According to r2SCAN+U, double perovskite Sr2CoTeO6 has a volume of the unit cell of 252.6 Å³ and a number of formula units Z of 2.